Calculated properties

Rb3Na2NpF9 in P-3m1
functional: r²SCAN+U
calculated band-gap energy: 2.94 eV

La3Co3Bi in P63/m
functional: SevenNet-l3i5 (machine-learned potential)
second-order elastic constant C44: 17.46 GPa
VRH Poisson's ratio: 0.337
speed of sound (longitudinal, polycrystalline): 3.205 km s⁻¹
polycrystalline transverse sound velocity: 1.590 km s⁻¹
Debye characteristic temperature from elastic data: 180.5 K

P-4m2 InGaP2(100) [zincblende (110)] on P-4m2 AlGaAs2(112) [zincblende (110)], fit 4
functional: r²SCAN+rVV10 with dielectric-dependent hybrid r²SCAN band edges
remark: not checked against measurements
valence band offset of InGaP2 with respect to AlGaAs2: -0.08 eV
conduction band offset of InGaP2 with respect to AlGaAs2: -0.03 eV

Li5TcO5 in C2/m
functional: r²SCAN shifted to the HSE06 gap
long-wavelength index of refraction: 2.18
clamped-ion dielectric permittivity ε(∞): 4.75
RI at 589 nm: 2.02
Δn(λ → ∞): 0.143
birefringence value (Δn) at λ = 589 nm: 0.828
energy at which direct absorption first reaches 1 per micrometre: 1.78 eV

Th4B2C4O in C2/m
functional: G0W0 from r²SCAN
τe at 2 eV (G₀W₀): 6.5 fs
hot-electron inelastic mean free path at 2 eV calculated with G0W0: 1.3 nm
hot-electron inelastic mean free path at 5 eV calculated with G0W0: 0.3 nm
G0W0 quasiparticle lifetime of holes 2 eV below the Fermi level: 5.7 fs
G0W0 hole inelastic mean free path at 2 eV: 1.3 nm

Ni2Pd3 in R-3m
functional: r2SCAN
shear elastic modulus: 74 GPa
elastic modulus: 195 GPa

Tl4BaCu3O6 in C2/m
functional: r²SCAN+U+rVV10
remark: the magnetic order is undecided
net spin moment: 0.00 μB per atom

Ca2Ni3SnGe in Pmma
functional: r2SCAN
g(EF): 0.53 per eV per atom

Sr2ScPt4Sn3 in P-4m2
functional: r2SCAN
C_abs/V of a small sphere in water (400–700 nm): 22 μm²/μm³
C_abs/V of a small sphere in water (700–1350 nm): 8.2 μm²/μm³

YTiIr2 in Fm-3m
functional: r2SCAN
Curie temperature: 134 K
mean-field transition temperature TMF: 166 K
Curie–Weiss temperature: 166 K
magnon bandwidth: 407 meV

CH8BeF4LiNO in P21/c
functional: r²SCAN+rVV10
shear elastic modulus: 10.4 GPa
elastic modulus: 26.8 GPa
Poisson's coefficient ν: 0.29
volumetric mass density: 1.68 g/cm^3
modulus of hydrostatic compression: 20.1 GPa
Ranganathan–Ostoja-Starzewski anisotropy index: 0.81

Hf2TiTe6 in P-3m1, +1% isotropic strain within the (0001) plane
functional: r²SCAN+D3(BJ)
lattice parameter a: 3.948 angstrom
unit cell dimension c: 19.91 angstrom
volumetric mass density: 7.234 g/cm^3
avg. NN distance rNN: 2.850 angstrom
min. Te–1NN distance: 2.798 angstrom
longest Te–X distance (X = first-shell neighbor): 2.877 angstrom

Na3SnSiO4(BO3) in P21/m
functional: r2SCAN
average QTAIM atomic volume of Na: 8.7 Å³
average QTAIM atomic volume of Sn: 10.0 Å³
average QTAIM atomic volume of Si: 2.8 Å³
average QTAIM atomic volume of B: 1.8 Å³
average QTAIM atomic volume of O: 16.8 Å³

Y3Cr8Al28 in C2/m
functional: r2SCAN
net spin moment: 0.00 μB per atom

non-crystalline titanium niobium germanium oxide (Nb/(Ti+Nb+Ge) = 0.21, Ge/(Ti+Nb+Ge) = 0.05)
functional: r²SCAN with HSE06's shift
remark: a learned potential made the glass
calculated Tauc optical gap: 4.111 eV
refractive index at a wavelength of 633 nm: 2.308

C8H4FN3O3 in P-1
functional: r²SCAN+rVV10
electron effective mass along a direction 11° from [101]: 3.3 m₀
electron effective mass along a direction 19° from [110]: 10 m₀
electron effective mass along a direction 21° from [1−1−1]: 18 m₀